Simulation summary

With r²SCAN, we obtain for Ca3SrGe2 in Pmc21 a m_e* along a of 0.13 m_e, an electron effective mass m_e* along the b direction of 0.64 m_e and an effective electron mass in the c direction of 0.70 m_e. With r²SCAN, we obtain for CaZn3Al in I4mm a Drude plasma energy ħΩ_p of 6.67 eV, an rms band velocity at the Fermi level of 9.13 ×10⁵ m/s, an electrical resistivity times electron MFP of 10.5 ×10⁻¹⁶ Ω m², a minimum plasma frequency of 6.51 eV, a highest plasma frequency ω_p in any direction of 6.98 eV and a ρ × λ (best axis) of 10.4 ×10⁻¹⁶ Ω m². Calculations on CuFe5P6O24 in R3 with r2SCAN+U yield a ratio of bulk modulus to shear modulus of 2.62, a compressional wave velocity of 8.00 km s⁻¹, a transverse sound velocity of 4.02 km s⁻¹, a mean sound velocity v_m of 4.51 km s⁻¹, a characteristic Debye temperature Θ of 591 K and a minimal lattice thermal conductivity (k_min) of 1.7 W/mK. With HSE06, we obtain for IrHoSi3 in I4mm an undoped Seebeck coefficient at 300 K of 2 μV/K, an undoped Seebeck coefficient at 600 K of 3 μV/K and an undoped Seebeck coefficient at 900 K of 4 μV/K. Calculations on Mo2V in C2/m with r²SCAN yield a ΔE_f of -0.1 eV atom⁻¹. Calculations on pyrochlore Sc2Ge2O7 with HSE06 yield a computed minimum direct band gap of 5.71 eV and a bandgap calculated with spin–orbit coupling (SOC) of 5.60 eV. With PET-OMAD-S+D3(BJ) (machine-learned potential), we obtain for SnSi5N8 in F-43m a V/N of 9 Å^3/atom. With r2SCAN+U, we obtain for CrP2O6 in C2/c an electron effective mass of 4.90 m_e.